formula & space group & theory & unit cell volume (Z = 2) [Å³] \\
\hline
Mg1 Na1 Sb1 & #129 & PBEsol & 162.2 \\